Within Boltzmann equation in r2SCAN, Ir1 Mn1 O4 [Cmmm, No. 65] (temperature: 300) is found to have a mean width of the phonons, as a share of their frequency, in r2SCAN at 300 K of 0.9 % and a share of the lattice thermal conductivity that is tunnelling between modes at 300 K by the Boltzmann equation in r2SCAN of 0.00 %.